## Heusler Cu2ZrAl, (100) surface plane, terminated by 2 Cu, with ZrAl beneath and, on the other side, ZrAl-terminated, with 2 Cu beneath
r²SCAN results
mean surface energy: 2.00 J/m²
mean tensile surface stress averaged over directions: 3.0 N/m

## tetragonal Ta4NiP (space group P4/mcc), (001) surface plane, NiP-terminated, with 4 Ta beneath and, on the other side, terminated by 4 Ta, with NiP beneath
r²SCAN results
mean surface energy: 2.70 J/m²
mean tensile surface stress averaged over directions: 2.6 N/m

## CaPd3O4 (space group Pm-3n), (111) surface, ending in Pd3O4 over Ca and, on the other side, ending in Ca over Pd3O4
r²SCAN results
mean surface energy: 1.59 J/m²
mean tensile surface stress averaged over directions: 1.1 N/m

## monoclinic ordered Mg0.25Zn0.75S (space group Pm), (001) surface plane, ZnS-terminated, with MgS beneath and, on the other side, ZnS-terminated, with ZnS and MgS beneath
r²SCAN results
mean surface energy: 0.49 J/m²
mean tensile surface stress averaged over directions: 0.1 N/m

## cubic Ru2FeSn (space group Fm-3m), (111) surface plane, terminated by a half-occupied layer of Ru, with Fe beneath and, on the other side, terminated by a half-occupied layer of Ru, with Sn beneath
r²SCAN results
mean surface energy: 2.34 J/m²
mean tensile surface stress averaged over directions: 2.0 N/m

## alpha-strontium pyrovanadate (space group P-1), (001) surface plane, O-terminated, with SrO3 beneath and, on the other side, O-terminated, with O and SrO2 beneath
r²SCAN results
mean surface energy: 0.47 J/m²
filled surface states above valence top: 0.24 eV
empty surface states below conduction bottom: 0.17 eV
mean tensile surface stress averaged over directions: 0.5 N/m

## triclinic V9O17 (space group P-1), (1-11) surface plane, terminated by O (out of VO3), with V (out of V2O), O, a half-occupied layer of O, O, VO (out of VO3) and V beneath and, on the other side, terminated by 2 O (out of VO3), with a half-occupied layer of O, VO (out of V2O), V, V2O, O, 2 O, O, VO2 (out of VO3) and V beneath
r²SCAN results
mean surface energy: 1.18 J/m²
mean tensile surface stress averaged over directions: 0.4 N/m

## cubic MnRhSb (space group F-43m), (111) surface plane, Sb-terminated, with Rh beneath and, on the other side, Mn-terminated, with Rh beneath
r²SCAN results
mean surface energy: 1.09 J/m²
mean tensile surface stress averaged over directions: -0.7 N/m